Simulation summary

At the DFT (PBEsol) level, rocksalt PbTe (Fm-3m, cubic) shows a unit-cell volume of 266.4 Å³, a number of atoms in the cell of 8 and a volume per atom of 33.30 Å³.
According to r2SCAN+U, ZnNiFeGaO5 (Pm, monoclinic) has a volume of the conventional unit cell of 191.9 Å³ and a number of atoms in the cell of 18.
According to DFT (r2SCAN), HfTi2Ir9 (P-3m1, trigonal) has a unit cell volume (Z = 1) of 176.2 Å³.
According to HSEsol, ordered Mg0.25Zn0.75Se (I-42m, tetragonal) has a conventional cell volume (16 atoms) of 371.0 Å³.
At the hybrid DFT (HSE06) level, LuZnFeO4 (R3m, rhombohedral) shows a unit cell volume (hexagonal axes) of 256.2 Å³ and a number of formula units Z of 3.
According to DFT (PBEsol), ordered Cd0.5Zn0.5Se (P-4m2, tetragonal) has a unit cell volume (4 atoms) of 102.3 Å³.
According to DFT (r2SCAN), Pd2CuIn (I4/mmm) has a volume of the conventional unit cell (Z = 2) of 121.8 Å³.
According to r2SCAN+rVV10, Ba5S4I (C2/m, monoclinic) has a unit cell volume of 679.8 Å³, a number of formula units Z of 2 and a volume per atom of 33.99 Å³.
According to DFT (PBEsol), monoclinic YNbO4 has a cell volume V of 289.6 Å³, a number of atoms in the cell of 24 and a volume per atom of 12.07 Å³.
According to DFT (PBEsol), ZrTa2CN2 (I4mm, tetragonal) has a volume of the conventional unit cell of 132.9 Å³ and a number of atoms in the cell of 12.
According to r2SCAN+rVV10, FeAuSb6 (C2/m) has a cell volume V (Z = 4) of 816.3 Å³.
According to DFT (PBEsol), TiNi4Ga (Cmmm, orthorhombic) has a volume of the unit cell of 147.7 Å³ and a number of formula units Z of 2.